Calculated properties

Q: What does r2SCAN+rVV10 give for (HBr)2(HI) (space group #36)?
A: The me* along c is 0.30 mₑ and the b-axis electron effective mass is 0.31 mₑ.

Task: estimate the DFT-r2SCAN result for ScRuRhSi (space group #216).
Answer: mean Bader atomic volume of scandium 8.8 Å3, mean Bader atomic volume of ruthenium 17.3 Å3, mean Bader atomic volume of rhodium 17.2 Å3 and mean Bader atomic volume of silicon 12.9 Å3

Task: estimate the r2SCAN+SOC result for conduction-band electrons in Cs3VO(CO3)(O2)2 (space group #8) (remark: The electrons are so heavy that they may hop rather than move in bands, which the calculation assumes).
Answer: maximum PF/τ at room temperature 3.4 ×10¹⁰ W/(m K² s), maximum PF/τ at 600 K 2.6 ×10¹⁰ W/(m K² s) and maximum PF/τ at 900 K 2.0 ×10¹⁰ W/(m K² s)

Q: What does DFT-r2SCAN give for FePd4Cu3 (space group #123)?
A: The formation enthalpy is -0.16 eV per atom.

Q: What does r2SCAN+rVV10 shifted to the HSE06 gap give for K3Pb2US6 (space group C2/m)?
A: The calculated offset of the absorption onset above the band gap is 0.40 eV, the energy at which direct absorption first reaches 10 per micrometre is 3.13 eV, the optical absorption coefficient for vertical transitions at a wavelength of 589 nm is 0.00 per μm and the ideal solar cell efficiency for a 0.5 μm thick absorber with direct absorption only is 9.0 %.

Q: What does r2SCAN+rVV10 give for Ba4Fe2S4I5 (space group #87) (at T = 600 K)?
A: The 3rd-order/2nd-order force ratio in percent for thermal displacements with classical statistics is 27, the % of heat-carrying phonon scattering from 4ph processes is 18 and the percentage contribution of tunneling to thermal conductivity is 28.

Task: estimate the r2SCAN+rVV10 with HSE06 band edges result for Te on Se's site in Ba4In2Te2Se5 (space group P4/mbm) (site 8k at 0.34 0.84 0.2) (remark: further charges may be stable).
Answer: 300 K emission peak width (FWHM) for capture of a CBM electron by the +1 charge state 0.37 eV

Q: What does MACE-MPA-0 (machine-learned potential) give for MnFe6 (space group #12) (under uniaxial strain of +1% in the [010] direction) (remark: not the ground state)?
A: The average volume per atom is 10.9 Å³/atom.